| crystal | symmetry | system | theory | distance from indium to the furthest atom in its first coordination sphere [angstrom] | strain perpendicular to the (001) plane [%] |
|---|---|---|---|---|---|
| ScInAl2N4 | P2/m | +2% biaxial strain in the (001) plane | DFT-r2SCAN | 2.287 | -0.692 |